DFT results

Calculations on InGa3As2Sb2 (R3m) (+3% biaxial strain in the (11-20) plane, other dimensions held) with PET-OMat-S (machine-learned potential) yield a minimum optical phonon frequency ω_min at the Γ point (imaginary modes negative) of 22.72 cm^-1.

With PET-MAD-S 1.6 (machine-learned potential), we obtain for BeMg7S6Se2 (P3m1) a minimum optical phonon frequency ω_min at the Γ point (imaginary modes negative) of 29.63 cm^-1.

Calculations on CaSn2Sb (P4/mmm) (-4.5% biaxial strain in the (001) plane) with DFT-LDA yield a minimum optical phonon frequency ω_min at the Γ point (imaginary modes negative) of 58.69 cm^-1.

Calculations on UBC (Cmcm) (+1.6% biaxial strain in the (001) plane) with r²SCAN yield a minimum optical phonon frequency ω_min at the Γ point (imaginary modes negative) of 125.2 cm^-1.

With HSE, we obtain for Sc3Ir2In (P4/mmm) a minimum optical phonon frequency ω_min at the Γ point (imaginary modes negative) of 69.78 cm^-1.

Calculations on RuRh4Al5 (P4/mmm) with r²SCAN yield a minimum optical phonon frequency ω_min at the Γ point (imaginary modes negative) of 81.32 cm^-1.

With MACE-MPA-0 (machine-learned potential), we obtain for Sr2PdAg (Fm-3m) a minimum optical phonon frequency ω_min at the Γ point (imaginary modes negative) of 46.18 cm^-1.

With HSE, we obtain for HfAuAgZn (F-43m) a minimum optical phonon frequency ω_min at the Γ point (imaginary modes negative) of 97.77 cm^-1.

Calculations on Tl2SCl6 (Immm) with HISS yield a minimum optical phonon frequency ω_min at the Γ point (imaginary modes negative) of 27.68 cm^-1.

With PET-OMAD-S (machine-learned potential), we obtain for Ti2Ag (I4/mmm) a minimum optical phonon frequency ω_min at the Γ point (imaginary modes negative) of 117.9 cm^-1.

With HSE, we obtain for TiRh2Zn (P4/mmm) a minimum optical phonon frequency ω_min at the Γ point (imaginary modes negative) of 140.8 cm^-1.

With WC, we obtain for MgIn2Se4 (I-42m) (-0.8% biaxial strain in the (110) plane) a minimum optical phonon frequency ω_min at the Γ point (imaginary modes negative) of 62.36 cm^-1.

Calculations on D022 VPt3 with GGA-PBEsol yield a minimum optical phonon frequency ω_min at the Γ point (imaginary modes negative) of 116.3 cm^-1.

With MACE-MPA-0 (machine-learned potential), we obtain for RbLaAu2Br6 (R3) a minimum optical phonon frequency ω_min at the Γ point (imaginary modes negative) of -59.03 cm^-1.

Calculations on TiAu2Sn (P4/mmm) with HSE yield a minimum optical phonon frequency ω_min at the Γ point (imaginary modes negative) of 29.73 cm^-1.

Calculations on stannite Cu2CdSnS4 (at 1.5 GPa) with GGA-PBEsol yield a minimum optical phonon frequency ω_min at the Γ point (imaginary modes negative) of 56.55 cm^-1.